| Compound | Space group | Theory | Result |
|---|---|---|---|
| Hf$_3$NbN$_4$ | Pm-3m | DFT-PBE | volume of the conventional unit cell 91.55 Å³; number of formula units Z 1; volume per atom 11.44 Å³ |
| Hf$_2$Pt$_2$TlSb | I-42d | DFT-PBEsol | conventional cell volume (Z = 4) 508.4 Å³ |
| Tb$_2$Ni$_{12}$P$_7$ | P-6 | DFT-r2SCAN | volume of the unit cell 256.4 Å³; number of atoms in the cell 21 |
| Ga2SeS | P3m1 | PET-OMAD-S+D3(BJ) (machine-learned potential) | unit cell volume 171.8 Å³; number of formula units Z 2; volume per atom 21.47 Å³ |
| Ta$_3$SiGe$_4$ | P-43m | PET-OMat-S (machine-learned potential) | volume of the unit cell (Z = 1) 196.6 Å³ |
| Ti3Zn2Ga | P-3m1 | BEEF-vdW | unit cell volume 94.51 Å³; number of formula units Z 1 |
| Be$_4$PdZn | F-43m | PW91 | conventional cell volume (Z = 4) 237.7 Å³ |
| SnGe$_3$S$_4$ | Pmmm | DFT-r2SCAN | unit-cell volume 166.8 Å³; number of formula units Z 1 |
| Hf(SO$_4$)$_2$·4H$_2$O | Fddd | r²SCAN+rVV10 | unit cell volume (Z = 8) 1619 Å³ |
| Ru$_3$Pd$_2$Ge$_2$Si$_3$ | Cmmm | DFT-r2SCAN | volume of the conventional unit cell 270.1 Å³; number of atoms in the cell 20; volume per atom 13.50 Å³ |
| Tl$_2$Ag$_2$SiS$_4$ | C2/c | r²SCAN+rVV10 | volume of the unit cell 843.1 Å³; number of atoms in the cell 36; volume per atom 23.42 Å³ |
| CoPdB$_2$ | Amm2 | DFT-r2SCAN | conventional cell volume (8 atoms) 72.14 Å³ |
| SrAcAlTiO$_6$ | P4/nmm | DFT-r2SCAN | conventional cell volume 233.8 Å³; number of atoms in the cell 20 |
| ScVZn$_2$ | P4/mmm | DFT-PBEsol | unit cell volume 62.83 Å³; number of atoms in the cell 4; volume per atom 15.71 Å³ |
| Rb$_2$PtTe$_2$ | Immm | DFT-PBEsol | volume of the conventional unit cell (10 atoms) 341.9 Å³ |
| Ca$_2$Pd$_6$Sb | C2/m | DFT-r2SCAN | conventional cell volume 343.1 Å³; number of atoms in the cell 18 |